Calculations on LaNdAl₄ in P6/mmm with r2SCAN yield a unit cell volume of 142.8 Å³ and a number of formula units Z of 1. With r2SCAN, we obtain for PbGd₂F₈ in C2/m a unit cell volume of 306.5 Å³ and a number of atoms in the cell of 22. Calculations on Sr₂MnSnO₆ in I4/m with r2SCAN yield a unit cell volume of 241.5 Å³ and a number of atoms in the cell of 20. With r2SCAN+rVV10, we obtain for ordered PbS₀.₆Se₀.₄ in I4/mmm a unit cell volume of 546.6 Å³, a number of atoms in the cell of 20 and a volume per atom of 27.33 Å³.